DFT results

crystal	symmetry	case	functional	remark	result
Sm2Mo2O7	I4_1/a, No. 88	-	HSE06	4f moments left out	sizes of the largest moments within atomic spheres (Mo) 1.14 μB
Mg2Al2Te2S3	P-3m1	at 300 K	r²SCAN+rVV10	-	lattice thermal conductivity 3.7 W/(m K); isotopically pure lattice thermal conductivity 3.8 W/(m K); lattice thermal conductivity in 100 nm grains 2.8 W/(m K); lattice thermal diffusivity 2.4 mm²/s; isochoric heat capacity 1.56 MJ/(m³ K); heat capacity weighted anharmonic linewidth percent of frequency 3.4
CeRhGe3	I4mm, No. 107	-	r²SCAN	-	nearest neighbours (Rh–Ge) 2.40 Å; nearest neighbours (Ce–Ge) 3.21 Å
a-Zn0.42Sn0.37In0.21O1.48	-	-	r²SCAN with HSE06's shift	a learned potential made the glass	refractive index at 633 nm 2.096
Cu3MnS4	I-42m, No. 121	-	r²SCAN	-	volume 18 Å³ per atom
Rh2Se3	Pbcn, No. 60	-	r²SCAN+SOC	The undoped crystal's own electrons and holes change the coefficient by 10 μV/K or more up to 10²⁰ per cm³ at 300 K, up to 10²⁰ at 600 K and up to 10²¹ at 900 K, and the second set's often at heavier doping and lower temperature too. Those values, of which some even have their sign reversed, hang on the overlap, and on giving electrons and holes the same relaxation time. r2SCAN can close a real gap. HSE06 gives these bands a gap of 0.20 eV	undoped Seebeck coefficient (300 K) -14 μV/K; undoped Seebeck coefficient (600 K) -8 μV/K; undoped Seebeck coefficient (900 K) -4 μV/K
Ni3PtAl4	P4/mmm, No. 123	-	r²SCAN	-	formation energy -0.7 eV per atom
CsCdAuTe2	Cmme, No. 67	-	HSE06	-	calculated band gap 2.6 eV
NiCuGa	Cm, No. 8	-	r²SCAN	-	nearest neighbours (Ni–Ga) 2.41 Å; nearest neighbours (Cu–Ga) 2.44 Å; nearest neighbours (Cu–Cu) 2.47 Å
hafnium ditelluride	R-3m, No. 166	-	r²SCAN+rVV10	-	mean Bader basin volume (Hf) 14.8 Å³; mean Bader basin volume (Te) 40.2 Å³
FrGeCl3	Pm-3m, No. 221	-	r²SCAN+rVV10	-	magnetic moment 0.0 μB per atom
pyrope (Mg3Al2Si3O12)	-	point defect H_i, growth conditions giving the lowest defect formation energy	r²SCAN with HSE06 band edges	-	formation energy with Fermi level at valence band top (charge +1) -1.96 eV; formation energy with Fermi level at valence band top (charge -1) 7.74 eV
Pb3Sn3Se2Te4	C2/m, No. 12	-	optB86b-vdW	doubtful: it includes the strain energy of another functional's geometry	formation energy -0.4 eV per atom
copper(II) metaphosphate	C2/c, No. 15	-	r²SCAN+U	-	Neel temperature 0.91 K; mean field temperature 1.9 K; Curie Weiss temperature -2.2 K; magnon bandwidth 1.1 meV; fastest magnon speed 0.39 km/s; slowest magnon speed 0.23 km/s
SbSeCl	C2/m, No. 12	(100) in-plane biaxial strain of +3%, no out-of-plane cell relaxation	PET-MAD-S 1.6+D3(BJ) (machine-learned potential)	-	lowest optical phonon at the zone centre (negative if imaginary) -26.76 cm⁻¹
ordered SnSe0.5S1.5	Pm, No. 6	-	r²SCAN+rVV10 and r²SCAN	signs depend on the cell's orientation	piezoelectric stress coefficient (e31) 0.00 C/m²; piezoelectric stress coefficient (e32) 0.07 C/m²; piezoelectric stress coefficient (e33) -0.07 C/m²; piezoelectric stress coefficient (e35) 0.03 C/m²
IrPd3In4	P4/mmm, No. 123	point defect Pd_In^0 (next to 6 In, 4 Ir and 4 Pd), 32-atom supercell, elemental reference states	HSE06	doubtful: it includes the strain energy of another functional's geometry	formation energy 0.6 eV
Cu2RhGa	F-43m, No. 216	-	r²SCAN	-	absorption of a small sphere in water (400 to 700 nm) 24 μm²/μm³; absorption of a small sphere in water (700 to 1350 nm) 6.0 μm²/μm³
SrB5O7F3	Cmc2_1, No. 36	-	r²SCAN shifted to the HSE06 gap	-	refractive index at 589 nm (along a) 1.54; refractive index at 589 nm (along b) 1.48; refractive index at 589 nm (along c) 1.53
K3Li2AlF9	P-3m1	-	r²SCAN	-	unscreened plasma energy of free electrons 0.87 eV; least unscreened plasma energy over polarisations 0.03 eV; lowest plasmon 1.44 eV; width of clear window above plasmon 10.41 eV; sunlight absorbed by an opaque piece 85 %; daylight through a 10 nm film 100 %
Pt2Ga(100) surface	Fm-3m, No. 225	-	r²SCAN	-	surface energy 1.7 J/m²
CsClF2	R-3m, No. 166	-	r²SCAN	-	lattice constant a 5.016 Å; lattice constant c 16.15 Å; density 2.922 g/cm³; mean distance to the nearest neighbour 2.152 Å
interface of GaAs with Ga0.5625Al0.4375As (substrate: In0.125Al0.875As(001))	-	-	HSE06+SOC	-	electron barrier from the first layer into the second 0.362 eV; hole barrier from the first layer into the second 0.264 eV; calculated first layer's gap 1.138 eV; calculated second layer's gap 1.764 eV
Ag2CdZn3Ga2S8	P1	Cl substituting for S (site 2 of 8), 1 in 16	LDA	doubtful: it includes the strain energy of another functional's geometry	substitution energy 1.2 eV
InP (110)/Zn2SnO4 (010) [spinel (110)] stack	-	-	r²SCAN+rVV10 with HSE06 band edges	-	valence offset (film less substrate) 1.58 eV; conduction offset (film less substrate) 0.144 eV
Hf5FeCo4	P4/mmm, No. 123	-	r²SCAN	-	elastic constant (C11) 273 GPa; elastic constant (C12) 90.4 GPa; elastic constant (C13) 91.1 GPa; elastic constant (C33) 275 GPa; elastic constant (C44) 77.5 GPa; elastic constant (C66) 78.4 GPa
C11H11NO4	P2_1, No. 4	-	r²SCAN+rVV10	-	mean Bader basin volume (C) 8.9 Å³; mean Bader basin volume (H) 5.4 Å³; mean Bader basin volume (O) 16.2 Å³; mean Bader basin volume (N) 13.7 Å³
corundum-type Mg4Ta2O9	-	point defect Ta_i	DD-RSH-CAM	-	transition level above valence band (+4/+3) 5.07 eV; transition level below conduction band (+4/+3) 2.80 eV; transition level above valence band (+3/+2) 5.11 eV; transition level below conduction band (+3/+2) 2.76 eV
ZrSe3 (001)/ZnGeP2 (110) stack	-	-	r²SCAN+rVV10 with HSE06 band edges	-	valence offset (film less substrate) -0.522 eV; conduction offset (film less substrate) -1.44 eV
Ca2N2S	C2/c, No. 15	[010] axis strained uniaxially by -0.8%	r²SCAN	-	density of states within about 0.2 eV of the Fermi level 0.458 states/eV per atom; energy relative to the unstrained cell 0.219 meV/atom; uniaxial stress, positive in tension -0.561 GPa
Ag4Au4In	I4/mmm, No. 139	-	r²SCAN	-	plasma frequency 7.27 eV; rms Fermi velocity 11.6 ×10⁵ m/s; resistivity times mean free path 11.3 ×10⁻¹⁶ Ω m²; lowest plasma frequency 7.19 eV; highest plasma frequency 7.43 eV; resistivity times mean free path along best axis 10.4 ×10⁻¹⁶ Ω m²
Sc5HfSb6	C2/m	-	r²SCAN+rVV10	-	nearest neighbours (Hf–Sb) 2.90 Å; nearest neighbours (Sc–Sb) 2.92 Å